Simulation summary

* CaMgP2O7 in P-1, holes: r2SCAN + SOC (remark: The holes are so heavy that they may hop rather than move in bands, which the calculation assumes) (S²σ/τ)_max at T = 300 K 6.6 ×10¹⁰ W/(m K² s), (S²σ/τ)_max at T = 600 K 4.9 ×10¹⁰ W/(m K² s), (S²σ/τ)_max at T = 900 K 4.2 ×10¹⁰ W/(m K² s)
* 2H-tungsten(IV) sulfide, CB electrons: r2SCAN + SOC (remark: The undoped crystal's own electrons and holes change the coefficient by 10 μV/K or more up to 10¹⁸ per cm³ at 900 K, and the second set's often at heavier doping and lower temperature too. Those values hang on the gap, and on giving electrons and holes the same relaxation time. r2SCAN usually makes a gap too narrow. HSE06 gives these bands a gap of 1.51 eV) (S²σ/τ)_max at T = 300 K 24 ×10¹⁰ W/(m K² s), (S²σ/τ)_max at T = 600 K 66 ×10¹⁰ W/(m K² s), (S²σ/τ)_max at T = 900 K 100 ×10¹⁰ W/(m K² s)
* monoclinic Hf2Na5F13 in C2/m, No. 12, CB electrons: r2SCAN + SOC highest power factor normalised by the relaxation time at 300 K with a Seebeck coefficient of magnitude no less than 100 microvolts per K 2.6 ×10¹⁰ W/(m K² s)
* monoclinic NaSCN·2H2O in C2/c, No. 15, CB electrons: r2SCAN + SOC highest power factor normalised by the relaxation time at 300 K with a Seebeck coefficient of magnitude no less than 100 microvolts per K 5.0 ×10¹⁰ W/(m K² s)
* cubic Be3N2 (triberyllium dinitride) in Ia-3, No. 206, CB electrons: HSE06 + SOC (S²σ/τ)_max at T = 300 K 5.2 ×10¹⁰ W/(m K² s), (S²σ/τ)_max at T = 600 K 17 ×10¹⁰ W/(m K² s), (S²σ/τ)_max at T = 900 K 35 ×10¹⁰ W/(m K² s)
* rhombohedral K3CO3F in R-3c, No. 167, holes: r2SCAN + SOC (remark: The holes are so heavy that they may hop rather than move in bands, which the calculation assumes) (S²σ/τ)_max at T = 300 K 4.4 ×10¹⁰ W/(m K² s), (S²σ/τ)_max at T = 600 K 3.4 ×10¹⁰ W/(m K² s), (S²σ/τ)_max at T = 900 K 2.5 ×10¹⁰ W/(m K² s)
* K3As in P63/mmc, holes: r2SCAN + SOC (remark: The undoped crystal's own electrons and holes change the coefficient by 10 μV/K or more up to 10¹⁹ per cm³ at 600 K and up to 10²⁰ at 900 K, and the second set's often at heavier doping and lower temperature too. Those values, of which some even have their sign reversed, hang on the gap, and on giving electrons and holes the same relaxation time. r2SCAN usually makes a gap too narrow. HSE06 gives these bands a gap of 0.71 eV; The holes are so heavy that they may hop rather than move in bands, which the calculation assumes) (S²σ/τ)_max at T = 300 K 24 ×10¹⁰ W/(m K² s), (S²σ/τ)_max at T = 600 K 24 ×10¹⁰ W/(m K² s), (S²σ/τ)_max at T = 900 K 23 ×10¹⁰ W/(m K² s)
* HgGa4P4Se in R3m, electrons: r2SCAN + SOC highest power factor normalised by the relaxation time at 300 K with a Seebeck coefficient of magnitude no less than 100 microvolts per K 15 ×10¹⁰ W/(m K² s), highest power factor normalised by the relaxation time at 600 K with a Seebeck coefficient of magnitude no less than 100 microvolts per K 51 ×10¹⁰ W/(m K² s)
* tetragonal RbAlF4 (rubidium tetrafluoroaluminate) in P4/mmm, No. 123, CB electrons: HSE06 + SOC (S²σ/τ)_max at T = 300 K 3.0 ×10¹⁰ W/(m K² s), (S²σ/τ)_max at T = 600 K 8.3 ×10¹⁰ W/(m K² s), (S²σ/τ)_max at T = 900 K 15 ×10¹⁰ W/(m K² s)
* orthorhombic WYN3 in Ama2, No. 40, holes: HSE06 + SOC (S²σ/τ)_max at T = 300 K 29 ×10¹⁰ W/(m K² s), (S²σ/τ)_max at T = 600 K 46 ×10¹⁰ W/(m K² s), (S²σ/τ)_max at T = 900 K 50 ×10¹⁰ W/(m K² s)
* orthorhombic SnSrSeS in Pmm2, No. 25, holes: r2SCAN + SOC (remark: The undoped crystal's own electrons and holes change the coefficient by 10 μV/K or more up to 10¹⁸ per cm³ at 600 K and up to 10¹⁹ at 900 K, and the second set's often at heavier doping and lower temperature too. Those values hang on the gap, and on giving electrons and holes the same relaxation time. r2SCAN usually makes a gap too narrow. HSE06 gives these bands a gap of 0.47 eV) highest power factor normalised by the relaxation time at 300 K with a Seebeck coefficient of magnitude no less than 100 microvolts per K 4.1 ×10¹⁰ W/(m K² s), highest power factor normalised by the relaxation time at 600 K with a Seebeck coefficient of magnitude no less than 100 microvolts per K 20 ×10¹⁰ W/(m K² s), highest power factor normalised by the relaxation time at 900 K with a Seebeck coefficient of magnitude no less than 100 microvolts per K 57 ×10¹⁰ W/(m K² s)
* rhombohedral Mg3N2 (trimagnesium dinitride) in R-3c, No. 167, CB electrons: r2SCAN + SOC (S²σ/τ)_max at T = 300 K 1.9 ×10¹⁰ W/(m K² s), (S²σ/τ)_max at T = 600 K 5.2 ×10¹⁰ W/(m K² s), (S²σ/τ)_max at T = 900 K 9.3 ×10¹⁰ W/(m K² s)
* hexagonal LiAsF6·3H2O in P63mc, No. 186, holes: r2SCAN + SOC (S²σ/τ)_max at T = 300 K 11 ×10¹⁰ W/(m K² s), (S²σ/τ)_max at T = 600 K 18 ×10¹⁰ W/(m K² s), (S²σ/τ)_max at T = 900 K 26 ×10¹⁰ W/(m K² s)
* LuCuO2 in P63/mmc, electrons: HSE06 + SOC (S²σ/τ)_max at T = 600 K 38 ×10¹⁰ W/(m K² s), (S²σ/τ)_max at T = 900 K 64 ×10¹⁰ W/(m K² s)
* spinel cadmium aluminum sulfide in Fd-3m, No. 227, CB electrons: HSE06 + SOC (S²σ/τ)_max at T = 300 K 8.2 ×10¹⁰ W/(m K² s), (S²σ/τ)_max at T = 600 K 27 ×10¹⁰ W/(m K² s), (S²σ/τ)_max at T = 900 K 52 ×10¹⁰ W/(m K² s)
* layered perovskite Ti3La2Li2O10, CB electrons: r2SCAN + SOC highest power factor normalised by the relaxation time at 300 K with a Seebeck coefficient of magnitude no less than 100 microvolts per K 4.4 ×10¹⁰ W/(m K² s), highest power factor normalised by the relaxation time at 600 K with a Seebeck coefficient of magnitude no less than 100 microvolts per K 9.1 ×10¹⁰ W/(m K² s), highest power factor normalised by the relaxation time at 900 K with a Seebeck coefficient of magnitude no less than 100 microvolts per K 22 ×10¹⁰ W/(m K² s)
* cubic AlPtTa in F-43m, No. 216, CB electrons: r2SCAN + SOC (remark: The undoped crystal's own electrons and holes change the coefficient by 10 μV/K or more up to 10¹⁹ per cm³ at 900 K, and the second set's often at heavier doping and lower temperature too. Those values hang on the gap, and on giving electrons and holes the same relaxation time. HSE06 gives these bands a gap of 1.12 eV) (S²σ/τ)_max at T = 300 K 7.1 ×10¹⁰ W/(m K² s), (S²σ/τ)_max at T = 600 K 19 ×10¹⁰ W/(m K² s), (S²σ/τ)_max at T = 900 K 33 ×10¹⁰ W/(m K² s)
* tetragonal ThNBr (thorium nitride bromide) in P4/nmm, No. 129, CB electrons: HSE06 + SOC (S²σ/τ)_max at T = 300 K 3.3 ×10¹⁰ W/(m K² s), (S²σ/τ)_max at T = 600 K 9.4 ×10¹⁰ W/(m K² s), (S²σ/τ)_max at T = 900 K 16 ×10¹⁰ W/(m K² s)
* α-cristobalite SiO2 in P41212, holes: HSE06 + SOC (S²σ/τ)_max at T = 300 K 13 ×10¹⁰ W/(m K² s), (S²σ/τ)_max at T = 600 K 34 ×10¹⁰ W/(m K² s), (S²σ/τ)_max at T = 900 K 44 ×10¹⁰ W/(m K² s)
* CsAuF6 in R-3, holes: HSE06 + SOC (remark: The holes are so heavy that they may hop rather than move in bands, which the calculation assumes) (S²σ/τ)_max at T = 300 K 4.4 ×10¹⁰ W/(m K² s), (S²σ/τ)_max at T = 600 K 3.7 ×10¹⁰ W/(m K² s), (S²σ/τ)_max at T = 900 K 3.1 ×10¹⁰ W/(m K² s)
* triclinic BaTi6O13 (barium hexatitanate) in P-1, No. 2, holes: r2SCAN + SOC (S²σ/τ)_max at T = 300 K 5.2 ×10¹⁰ W/(m K² s), (S²σ/τ)_max at T = 600 K 8.5 ×10¹⁰ W/(m K² s), (S²σ/τ)_max at T = 900 K 9.4 ×10¹⁰ W/(m K² s)
* trigonal ZnMg2P2 in P3m1, No. 156, CB electrons: r2SCAN + SOC (S²σ/τ)_max at T = 300 K 15 ×10¹⁰ W/(m K² s), (S²σ/τ)_max at T = 600 K 48 ×10¹⁰ W/(m K² s), (S²σ/τ)_max at T = 900 K 90 ×10¹⁰ W/(m K² s)
* cubic BaB6 (barium boride) in Pm-3m, No. 221, holes: HSE06 + SOC (S²σ/τ)_max at T = 300 K 14 ×10¹⁰ W/(m K² s), (S²σ/τ)_max at T = 600 K 42 ×10¹⁰ W/(m K² s), (S²σ/τ)_max at T = 900 K 75 ×10¹⁰ W/(m K² s)
* rhombohedral In4CdP4Se in R3m, No. 160, holes: r2SCAN + SOC (remark: The undoped crystal's own electrons and holes change the coefficient by 10 μV/K or more up to 10¹⁸ per cm³ at 900 K, and the second set's often at heavier doping and lower temperature too. Those values hang on the gap, and on giving electrons and holes the same relaxation time. r2SCAN usually makes a gap too narrow. HSE06 gives these bands a gap of 1.24 eV) (S²σ/τ)_max at T = 300 K 5.0 ×10¹⁰ W/(m K² s), (S²σ/τ)_max at T = 600 K 17 ×10¹⁰ W/(m K² s), (S²σ/τ)_max at T = 900 K 33 ×10¹⁰ W/(m K² s)
* orthorhombic RhNbSi in Pnma, No. 62, CB electrons: HSE06 + SOC (S²σ/τ)_max at T = 300 K 0.50 ×10¹⁰ W/(m K² s), (S²σ/τ)_max at T = 600 K 0.64 ×10¹⁰ W/(m K² s), (S²σ/τ)_max at T = 900 K 0.74 ×10¹⁰ W/(m K² s)
* monoclinic Ga3AsTe2Se in Cm, No. 8, CB electrons: HSE06 + SOC (S²σ/τ)_max at T = 300 K 7.9 ×10¹⁰ W/(m K² s), (S²σ/τ)_max at T = 600 K 25 ×10¹⁰ W/(m K² s), (S²σ/τ)_max at T = 900 K 47 ×10¹⁰ W/(m K² s)
* trigonal PtP2O6F2 in P-3, No. 147, holes: r2SCAN + SOC (remark: The holes are so heavy that they may hop rather than move in bands, which the calculation assumes) (S²σ/τ)_max at T = 300 K 9.3 ×10¹⁰ W/(m K² s), (S²σ/τ)_max at T = 600 K 9.8 ×10¹⁰ W/(m K² s), (S²σ/τ)_max at T = 900 K 9.5 ×10¹⁰ W/(m K² s)
* orthorhombic LiInS2 (lithium indium disulfide) in Pna21, No. 33, holes: HSE06 + SOC highest power factor normalised by the relaxation time at 300 K with a Seebeck coefficient of magnitude no less than 100 microvolts per K 11 ×10¹⁰ W/(m K² s)
* hexagonal PdBaNaH3 in P63/mmc, No. 194, holes: HSE06 + SOC (S²σ/τ)_max at T = 300 K 11 ×10¹⁰ W/(m K² s), (S²σ/τ)_max at T = 600 K 26 ×10¹⁰ W/(m K² s), (S²σ/τ)_max at T = 900 K 36 ×10¹⁰ W/(m K² s)
* ullmannite-type IrSbSe, CB electrons: r2SCAN + SOC (remark: The undoped crystal's own electrons and holes change the coefficient by 10 μV/K or more up to 10¹⁸ per cm³ at 900 K, and the second set's often at heavier doping and lower temperature too. Those values hang on the gap, and on giving electrons and holes the same relaxation time. r2SCAN usually makes a gap too narrow. HSE06 gives these bands a gap of 1.82 eV) (S²σ/τ)_max at T = 300 K 26 ×10¹⁰ W/(m K² s), (S²σ/τ)_max at T = 600 K 65 ×10¹⁰ W/(m K² s), (S²σ/τ)_max at T = 900 K 92 ×10¹⁰ W/(m K² s)
* trigonal La3Ga5SiO14 (LGS) in P3, No. 143, CB electrons: HSE06 + SOC highest power factor normalised by the relaxation time at 600 K with a Seebeck coefficient of magnitude no less than 100 microvolts per K 7.1 ×10¹⁰ W/(m K² s), highest power factor normalised by the relaxation time at 900 K with a Seebeck coefficient of magnitude no less than 100 microvolts per K 14 ×10¹⁰ W/(m K² s)
* MgZrN2 in R-3m, holes: HSE06 + SOC (S²σ/τ)_max at T = 300 K 20 ×10¹⁰ W/(m K² s), (S²σ/τ)_max at T = 600 K 48 ×10¹⁰ W/(m K² s), (S²σ/τ)_max at T = 900 K 83 ×10¹⁰ W/(m K² s)